Sr4S3Se (#221) by HISS+SOC => calculated smallest direct gap 3.675 eV
Ag2PSe3 (#19), Br replacing Se, lattice site 4a (0.24 0.2 0.79), growth environment most favourable for its incorporation by r2SCAN with HSE06 band edges => formation energy in the +1 charge state with the Fermi level at the valence band maximum 0.61 eV, formation energy in the -1 charge state with the Fermi level at the valence band maximum 2.16 eV
junction between In0.125Al0.625Ga0.25N and GaN, strained to GaN (10−10) by HSE06+SOC => barrier height for electrons going from In0.125Al0.625Ga0.25N to GaN -0.277 eV, calculated energy gap of In0.125Al0.625Ga0.25N 3.741 eV, calculated energy gap of GaN 3.222 eV
HgBi2 (#139) by r2SCAN+rVV10 => PDOS(EF) of mercury 5d orbitals per eV per atom of Hg 0.012, PDOS(EF) of bismuth 6s orbitals per eV per atom of Bi 0.026, PDOS(EF) of bismuth 6p orbitals per eV per atom of Bi 0.49
metanatrolite (Na2Al2Si3O10) (#5) by DFT (r2SCAN) (remark: signs depend on the cell's orientation) => piezoelectric tensor component e14 0.13 C/m², piezoelectric tensor component e16 -0.20 C/m², piezoelectric tensor component e21 -0.24 C/m², piezoelectric tensor component e22 0.00 C/m², piezoelectric tensor component e23 0.12 C/m², piezoelectric tensor component e25 -0.10 C/m²
Ba2Sr4La3W6N18 (#71) by DFT (r2SCAN) => V/N 15.1 Å³ per atom
La4Ni3PtSi4 (#5) by DFT (r2SCAN) => D(E) averaged from about 0.4 eV below to about 0.4 eV above EF 0.695 states/eV per atom, maximum zone-centre vibrational frequency of the computational cell 311.6 cm^-1, formation energy referenced to the I41md phases of LaNiSi and LaPtSi 0.776 meV atom⁻¹
SrCa2As2 (P-3m1), +2.4% biaxial strain in the (0001) plane, other dimensions held by DFT (r2SCAN) => calculated band gap 1.85 eV